DFT results

Compound	Symmetry	Theory	Fully spin-polarised energy range at the top of the valence band [eV]	CBM offset between the two spin channels [eV]
C₁₆H₁₂CoN₆S₂	C2/c, no. 15	r2SCAN+rVV10	0.33	1.14
EuKP₃O₉	P6̄c2, no. 188	r2SCAN	5.30	0.11
VSnInCl₆	P312, no. 149	r2SCAN+U+rVV10	0.18	1.54
Rb2IrBr2F4	I4/mmm	r2SCAN	0.20	1.29
BaMnO₄B	Pnma, no. 62	r2SCAN+U	1.11	1.29
MoNaCs₂F₆	Fm3̄m, no. 225	r2SCAN+U	3.00	0.00
CeCs₂AsS₃Cl₂	Pnma, no. 62	r2SCAN+rVV10	1.05	0.51
Sn₂CeNaCl₈	P1̄, no. 2	r2SCAN+U	0.59	0.80
CrCs₂Cl₆	P6₃mc, no. 186	r2SCAN+U+rVV10	0.00	1.94
CrTl₂K₂Cl₆	C2/m, no. 12	r2SCAN+U+rVV10	1.64	0.89
C₁₀H₁₈MnN₄O₁₀	C2/m, no. 12	r2SCAN+U+rVV10	1.42	0.01
Sn₂MnF₁₁	C2, no. 5	r2SCAN+U	0.37	2.13
Cs2NiBr5	I4mm	r2SCAN+U+rVV10	0.03	1.53
MnNiZnF₆	P3̄1c, no. 163	r2SCAN+U	1.50	0.37
GdRaSi₄N₇	P6₃mc, no. 186	r2SCAN	0.08	0.06
Ba₃VB₃O₉	R3̄, no. 148	r2SCAN+U	1.43	1.26